Calculated properties

Compound, Symmetry, Functional, Result
monoclinic HfV2O6, C2/m, r²SCAN+U, maximum spin moment within an atomic sphere 0.73 μ_B
monoclinic RbNi(CO3)2, C2/c, r²SCAN+U, maximum spin moment within an atomic sphere 1.66 μ_B
rhombohedral ordered Zr0.5Ti0.5F3, R-3m, r²SCAN+U, maximum spin moment within an atomic sphere 1.38 μ_B
orthorhombic LaCr2C2, Fddd, r2SCAN meta-GGA, maximum spin moment within an atomic sphere 1.64 μ_B; total energy of the lowest non-AM ordering minus that of the lowest AM ordering -152 meV per magnetic atom